DFT results

## KBiIn2Cl6 (potassium bismuth indium chloride) (No. 146)
r2SCAN+rVV10 results
conventional cell volume (hexagonal axes, Z = 3): 934.2 Å³

## SrAl2ZrO6 (strontium aluminum zirconium oxide) (No. 155)
MACE-MPA-0 (machine-learned potential) results
cell volume (hexagonal axes): 315.9 Å³
number of formula units Z: 3